[r2SCAN with HSE06 band edges] GaAlN2 (No. 156), missing N atom (VN), 1b site (1/3, 2/3, 0.87), under the growth conditions most favorable for the defect: formation energy with the Fermi level at midgap = 1.79 eV
[PBEsol] InGa2B2As5 (No. 160) (remark: without LO-TO splitting): ω_max(Γ) = 622 cm^-1
[HSE06+BSE] LaVO4 (No. 88), initial space group I41/a (remark: doubtful): binding energy of the lowest zero-momentum exciton = 1.244 eV, E_X (lowest bright state) = 3.827 eV, BSE refractive index at 589 nm = 2.260
[r2SCAN+rVV10] In3GaSe2S2 (Cm): directional harmonic mean hole mass ⟨1/m_h*⟩⁻¹ = 0.424 m_e
[r2SCAN] YZnB5O10 (No. 14): energy above the convex hull = 0.0 meV atom⁻¹, cohesive energy per atom = 6.55 eV/atom, D_calc = 4.04 g/cm³
[r2SCAN] K2BaMo2O8 (R-3m): shear modulus μ = 16.5 GPa, Young modulus = 43.5 GPa, Poisson's ratio (μ) = 0.32, D_calc = 4.00 g/cm³, bulk modulus of elasticity = 39.1 GPa, universal anisotropy index A^U = 0.29
[r2SCAN+rVV10 shifted to the HSE06 gap] Ag2HgGeSe2S2 (No. 42): theoretical absorption onset relative to the band gap = 0.04 eV, threshold energy for direct absorption of 10 per micrometer = 2.12 eV, absorption coefficient at 589 nm from direct transitions = 9.8 per μm, photovoltaic efficiency limit of a 0.5 μm film from direct optical transitions = 25.4 %
[r2SCAN] kesterite-type Cu2ZnGeTe4, -0.5% equibiaxial strain in (001): lowest q = 0 optical phonon frequency ν_opt (minus sign if imaginary) = 56.30 cm^-1
[r2SCAN+rVV10] Ba12Pt5As (No. 12): ρλ figure of merit along the worst transport axis = 70.3 ×10⁻¹⁶ Ω m²
[PET-OMat-S+D3(BJ) (machine-learned potential)] 2H-YCuO2 (remark: without LO-TO splitting): ω_max(Γ) = 725 cm^-1
[r2SCAN+rVV10] C13H11FO4 (P-1): B/G = 2.12, compressional wave velocity = 3.77 km/s, sound velocity v_T (shear mode) = 2.03 km/s, average elastic wave velocity v_m = 2.27 km/s, T_D = 320 K, minimum lattice thermal conductivity κ_min = 0.98 W m-1 K-1
[r2SCAN] Mg8Pt2Au (No. 71): wavelength of the reflectance dip = 520 nm, dip reflectivity R_dip = 52 %
[r2SCAN+rVV10] B0.53N0.26Si0.21 glass (mass density 2.115 g cm⁻³) (remark: a learned potential made the glass): harmonic specific heat at 500 K = 1.24 kJ/(kg K), harmonic specific heat at 600 K = 1.33 kJ/(kg K)
[r2SCAN] Hf2NbZn (No. 123): plasma frequency ω_p = 5.09 eV, Fermi velocity v_F (rms) = 4.24 ×10⁵ m/s, product of electrical resistivity ρ and carrier mean free path λ = 8.60 ×10⁻¹⁶ Ω m², minimum unscreened plasma frequency = 3.63 eV, ω_p,max = 5.69 eV, resistivity scaling figure of merit ρλ for the best axis = 6.96 ×10⁻¹⁶ Ω m²
[r2SCAN+rVV10 shifted to the HSE06 gap] In2ZrI4Cl2 (C2/m): static index of refraction (electronic only) = 2.41, ε_inf = 5.79, n(589 nm) = 2.66, birefringence Δn at long wavelengths = 0.150, birefringence value (Δn) at λ = 589 nm = 0.292, threshold energy for direct absorption of 1 per micrometer = 2.67 eV
[G0W0+BSE] Rb4HCl2Br (No. 10), -0.5% uniaxial deformation along [100]: binding energy of the lowest zero-momentum exciton = 1.419 eV, E_X (lowest bright state) = 5.138 eV, BSE refractive index at 589 nm = 1.625
[HSE06] InAs, Cu interstitial defect (Cu_i): (+1/0) thermodynamic transition level above the valence band edge = 0.43 eV, (+1/0) thermodynamic transition level below the conduction band edge = 0.00 eV
[r2SCAN] Nb2Mo2AlC3 (P63/mmc): shear modulus μ = 128 GPa, Young modulus = 324 GPa
[r2SCAN] Ba3B19O7 (No. 4): bulk modulus = 151 GPa
[r2SCAN] Ba2Mg3H10 (C2/m) (remark: without LO-TO splitting): ω_max(Γ) = 1418 cm^-1
[r2SCAN] In2Ge2O7 (Fd-3m), Ge and In on each other's sites, charge: 0: energy cost of swapping two nearby atoms = 3.37 eV
[r2SCAN] Sc2CuZn (P4/mmm): N(E_F) = 0.65 per eV per atom
[r2SCAN + SOC] Y2IrO6 (No. 136): magnetocrystalline anisotropy energy per unit volume = -4.99 MJ/m³, MAE = -3.8 meV per magnetic atom
[r2SCAN+rVV10] Fm-3m CaF2(110) on P21/c La2Si2O7(011): work of separation per unit area = 1.33 J/m^2, shortest interatomic distance across the interface = 2.24 Å, dipole-induced potential shift at the interface = 0.726 eV
[r2SCAN+rVV10] SbHSF10 (P21/c): mean Sb Bader volume = 8.2 Å^3, mean H Bader volume = 1.1 Å^3, mean S Bader volume = 9.0 Å^3, mean F Bader volume = 14.8 Å^3
[r2SCAN] Y2SnGe2 (No. 65): volume-normalized absorption cross section of a small nanosphere in water (400–700 nm) = 15 μm²/μm³, volume-normalized absorption cross section of a small nanosphere in water (700–1350 nm) = 5.9 μm²/μm³
[r2SCAN] Ti5Mn3 (No. 123): ρλ figure of merit along the worst transport axis = 33.4 ×10⁻¹⁶ Ω m², transport spin polarization P_t = 50 %
[r2SCAN] LaMnOTe2 (No. 12), T/K = 300 (remark: metallic, and in good metals electrons carry most of the heat; the lattice part leaves out scattering by electrons, so may be too high): κ_L,a = 1.5 W m-1 K-1, κ_L along b = 3.5 W m-1 K-1, κ_L,c = 1.2 W m-1 K-1
[PBEsol] LaAgCu, (110)-oriented film, about 8 Å thick, orientation given in the ordered crystal's axes, with scandium in place of the outermost lanthanum: theoretical band gap = 0.00 eV
[r2SCANh] beta-BeO, -1% uniaxial deformation along [100]: theoretical band gap = 9.10 eV; vs observed: unstrained BeO (P63mc): band gap = 10.59 eV (ground-state structure, not zinc-blende)
[r2SCAN] MnAg2Au8 (No. 12): plasma frequency ω_p = 6.69 eV, Fermi velocity v_F (rms) = 10.4 ×10⁵ m/s, product of electrical resistivity ρ and carrier mean free path λ = 12.1 ×10⁻¹⁶ Ω m², minimum unscreened plasma frequency = 6.50 eV, ω_p,max = 6.81 eV, resistivity scaling figure of merit ρλ for the best axis = 11.7 ×10⁻¹⁶ Ω m²
[r2SCAN] (10-11) Ti4AlC3 surface (No. 194): γ_surf = 2.32 J/m^2